At the r2SCAN level, BaYb4O5 (C2/m) shows a cell volume V (Z = 2) of 298.2 Å³.
At the r²SCAN+D3(BJ) level, In₂Al₅GaTe₃SeS₄ (#8) shows a cell volume V of 844.6 Å³ and a number of formula units Z of 2.
At the GFN1-xTB (tight binding) level, Sn2Ge5Pb (R3m) shows a cell volume V (hexagonal axes) of 686.0 Å³ and a number of formula units Z of 3.
At the LDA level, PdPt₅ (#12) shows a cell volume V of 175.7 Å³ and a number of atoms in the cell of 12.
At the r2SCAN level, Zr2Cu2Ga (P4/mbm) shows a cell volume V of 168.8 Å³ and a number of formula units Z of 2.
At the PBEsol level, Sc₁₀SbAs₇Se₂ (#6) shows a cell volume V of 404.7 Å³ and a number of formula units Z of 1.
At the r2SCAN level, Mn₄CoSb₄ (#25) shows a cell volume V of 176.0 Å³ and a number of atoms in the cell of 9.
At the r2SCAN level, Li₃Hf₂TaIr₂PtGa₂Si (#8) shows a cell volume V of 354.2 Å³ and a number of atoms in the cell of 24.
According to PBEsol, HfTa (#166) has a cell volume V (hexagonal axes) of 117.7 Å³ and a number of formula units Z of 3.
According to r²SCAN+rVV10, Ni3Bi2S2 (P1) has a cell volume V (Z = 1) of 130.2 Å³ and a volume per atom of 18.60 Å³.
According to r2SCAN, Sc₄Co₂Au (#166) has a cell volume V (hexagonal axes, Z = 3) of 383.9 Å³.
At the HSE06 level, CsLaSeTe (R3m) shows a cell volume V (hexagonal axes, 12 atoms) of 476.8 Å³.